Calculated properties

Within r2SCAN+rVV10, Ba6AsTe2Cl3 (C2/m) is found to have an energy above the hull (EAH) of 18 meV atom⁻¹, an atomization energy per atom of 4.23 eV/atom, a density of states at the Fermi level of 0.36 per eV per atom, an unrenormalised electronic heat capacity coefficient of 10.3 mJ/(mol K²), a theoretical density of 4.80 g cm⁻³ and a spin-orbit-corrected formation energy per atom of -2.119 eV/atom.

Cs2BaZnBi2 (Pmc21) was studied in r2SCAN+rVV10, where its energy above the hull (EAH) equals 49 meV atom⁻¹, its atomization energy per atom equals 2.41 eV/atom, its density of states at the Fermi level equals 0.02 per eV per atom, its unrenormalised electronic heat capacity coefficient equals 0.30 mJ/(mol K²), its theoretical density equals 5.93 g cm⁻³ and its spin-orbit-corrected formation energy per atom equals -0.638 eV/atom.

LiCuPu2O8 (Cmmm) was studied in r²SCAN, where its energy above the hull (EAH) equals 70 meV atom⁻¹, its atomization energy per atom equals 5.04 eV/atom, its density of states at the Fermi level equals 0.05 per eV per atom, its unrenormalised electronic heat capacity coefficient equals 1.6 mJ/(mol K²), its theoretical density equals 7.98 g cm⁻³ and its spin-orbit-corrected formation energy per atom equals -2.232 eV/atom.

Within r²SCAN, LaY2Mg9 (R-3m) is found to have an energy above the hull (EAH) of 17 meV atom⁻¹, an atomization energy per atom of 2.40 eV/atom, a density of states at the Fermi level of 0.80 per eV per atom, an unrenormalised electronic heat capacity coefficient of 22.6 mJ/(mol K²) and a theoretical density of 2.83 g cm⁻³.

Ir5Zn2AlB2 (P4/mbm) was studied in r²SCAN, where its energy above the hull (EAH) equals 57 meV atom⁻¹, its atomization energy per atom equals 5.86 eV/atom, its density of states at the Fermi level equals 0.24 per eV per atom, its unrenormalised electronic heat capacity coefficient equals 5.6 mJ/(mol K²), its theoretical density equals 15.04 g cm⁻³ and its spin-orbit-corrected formation energy per atom equals -0.387 eV/atom.

CaIrGa6 (P4/mmm) was studied in r²SCAN, where its energy above the hull (EAH) equals 17 meV atom⁻¹, its atomization energy per atom equals 3.73 eV/atom, its density of states at the Fermi level equals 0.30 per eV per atom, its unrenormalised electronic heat capacity coefficient equals 5.60 mJ/(mol K²), its theoretical density equals 7.24 g cm⁻³ and its spin-orbit-corrected formation energy per atom equals -0.441 eV/atom.

SrCaSb4 (Pm) was studied in r2SCAN+rVV10, where its energy above the hull (EAH) equals 3 meV atom⁻¹, its atomization energy per atom equals 3.33 eV/atom, its density of states at the Fermi level equals 0.13 per eV per atom, its unrenormalised electronic heat capacity coefficient equals 1.86 mJ/(mol K²), its theoretical density equals 5.61 g cm⁻³ and its spin-orbit-corrected formation energy per atom equals -0.773 eV/atom.

Within r²SCAN, HfZr2IrAu2Al3 (Amm2) is found to have an energy above the hull (EAH) of 0.0 meV atom⁻¹, an atomization energy per atom of 5.57 eV/atom, a density of states at the Fermi level of 0.44 per eV per atom, an unrenormalised electronic heat capacity coefficient of 9.27 mJ/(mol K²), a theoretical density of 10.53 g cm⁻³ and a spin-orbit-corrected formation energy per atom of -0.880 eV/atom.

Within r²SCAN, TiV5 (Cmmm) is found to have an energy above the hull (EAH) of 18 meV atom⁻¹, an atomization energy per atom of 4.66 eV/atom, a density of states at the Fermi level of 1.33 per eV per atom, an unrenormalised electronic heat capacity coefficient of 18.84 mJ/(mol K²) and a theoretical density of 5.85 g cm⁻³.

Y4PdTe2Se (P2/m) was studied in r2SCAN+rVV10, where its energy above the hull (EAH) equals 36 meV atom⁻¹, its atomization energy per atom equals 5.20 eV/atom, its density of states at the Fermi level equals 0.54 per eV per atom, its unrenormalised electronic heat capacity coefficient equals 10.16 mJ/(mol K²), its theoretical density equals 6.20 g cm⁻³ and its spin-orbit-corrected formation energy per atom equals -1.504 eV/atom.

VMn5Co6 (Cmmm) was studied in r²SCAN, where its energy above the hull (EAH) equals 3 meV atom⁻¹, its atomization energy per atom equals 4.29 eV/atom, its density of states at the Fermi level equals 0.44 per eV per atom, its unrenormalised electronic heat capacity coefficient equals 12.5 mJ/(mol K²) and its theoretical density equals 8.03 g cm⁻³.

Pd3BiSb (C2/m) was studied in r²SCAN, where its energy above the hull (EAH) equals 83 meV atom⁻¹, its atomization energy per atom equals 3.73 eV/atom, its density of states at the Fermi level equals 0.40 per eV per atom, its unrenormalised electronic heat capacity coefficient equals 4.70 mJ/(mol K²), its theoretical density equals 11.02 g cm⁻³ and its spin-orbit-corrected formation energy per atom equals -0.272 eV/atom.

BaCo2Ge2 (Fddd) was studied in r²SCAN, where its energy above the hull (EAH) equals 93 meV atom⁻¹, its atomization energy per atom equals 4.14 eV/atom, its density of states at the Fermi level equals 0.47 per eV per atom, its unrenormalised electronic heat capacity coefficient equals 5.50 mJ/(mol K²) and its theoretical density equals 6.74 g cm⁻³.

Within r²SCAN, Y3Pt3Zn (Cmcm) is found to have an energy above the hull (EAH) of 50 meV atom⁻¹, an atomization energy per atom of 5.58 eV/atom, a density of states at the Fermi level of 0.61 per eV per atom, an unrenormalised electronic heat capacity coefficient of 10.01 mJ/(mol K²), a theoretical density of 10.27 g cm⁻³ and a spin-orbit-corrected formation energy per atom of -1.149 eV/atom.

Within r²SCAN, Ti10Si7 (P-31m) is found to have an energy above the hull (EAH) of 34 meV atom⁻¹, an atomization energy per atom of 5.45 eV/atom, a density of states at the Fermi level of 0.46 per eV per atom, an unrenormalised electronic heat capacity coefficient of 18.5 mJ/(mol K²) and a theoretical density of 4.35 g cm⁻³.

FeIrAs4 (P2/m) was studied in r²SCAN, where its energy above the hull (EAH) equals 68 meV atom⁻¹, its atomization energy per atom equals 4.18 eV/atom, its density of states at the Fermi level equals 0.15 per eV per atom, its unrenormalised electronic heat capacity coefficient equals 2.10 mJ/(mol K²), its theoretical density equals 9.24 g cm⁻³ and its spin-orbit-corrected formation energy per atom equals -0.293 eV/atom.

Within r²SCAN, Y8P3NS3 (R-3m) is found to have an energy above the hull (EAH) of 78 meV atom⁻¹, an atomization energy per atom of 5.68 eV/atom, a density of states at the Fermi level of 0.49 per eV per atom, an unrenormalised electronic heat capacity coefficient of 17.2 mJ/(mol K²) and a theoretical density of 4.52 g cm⁻³.

TiVN2 (P4/mmm) was studied in r²SCAN, where its energy above the hull (EAH) equals 25 meV atom⁻¹, its atomization energy per atom equals 6.36 eV/atom, its density of states at the Fermi level equals 0.34 per eV per atom, its unrenormalised electronic heat capacity coefficient equals 3.16 mJ/(mol K²) and its theoretical density equals 5.67 g cm⁻³.

Within r²SCAN, ZrW2B4 (Immm) is found to have an energy above the hull (EAH) of 55 meV atom⁻¹, an atomization energy per atom of 7.24 eV/atom, a density of states at the Fermi level of 0.28 per eV per atom, an unrenormalised electronic heat capacity coefficient of 4.62 mJ/(mol K²), a theoretical density of 11.63 g cm⁻³ and a spin-orbit-corrected formation energy per atom of -0.605 eV/atom.

Li3TcH6 (Pnnm) was studied in r²SCAN, where its energy above the hull (EAH) equals 39 meV atom⁻¹, its atomization energy per atom equals 2.81 eV/atom, its density of states at the Fermi level equals 0.11 per eV per atom, its unrenormalised electronic heat capacity coefficient equals 2.5 mJ/(mol K²) and its theoretical density equals 2.86 g cm⁻³.

Li4CoH6 (P4/mnc) was studied in r²SCAN, where its energy above the hull (EAH) equals 36 meV atom⁻¹, its atomization energy per atom equals 2.65 eV/atom, its density of states at the Fermi level equals 0.07 per eV per atom, its unrenormalised electronic heat capacity coefficient equals 1.8 mJ/(mol K²) and its theoretical density equals 1.69 g cm⁻³.

Ba2Sr4As3F2 (I4/mmm) was studied in r2SCAN+rVV10, where its energy above the hull (EAH) equals 50 meV atom⁻¹, its atomization energy per atom equals 4.17 eV/atom, its density of states at the Fermi level equals 0.25 per eV per atom, its unrenormalised electronic heat capacity coefficient equals 6.5 mJ/(mol K²) and its theoretical density equals 4.76 g cm⁻³.

Within r²SCAN, Hf2Co2Ga (Immm) is found to have an energy above the hull (EAH) of 78 meV atom⁻¹, an atomization energy per atom of 5.40 eV/atom, a density of states at the Fermi level of 0.57 per eV per atom, an unrenormalised electronic heat capacity coefficient of 6.70 mJ/(mol K²), a theoretical density of 11.63 g cm⁻³ and a spin-orbit-corrected formation energy per atom of -0.398 eV/atom.

Experiment gives NaIn (Fd-3m) a density of 4.7 g/cm³ (B32). NaIn (Fd-3m) was studied in r²SCAN, where its energy above the hull (EAH) equals 0.0 meV atom⁻¹, its atomization energy per atom equals 1.99 eV/atom, its density of states at the Fermi level equals 0.14 per eV per atom, its unrenormalised electronic heat capacity coefficient equals 0.66 mJ/(mol K²) and its theoretical density equals 4.66 g cm⁻³.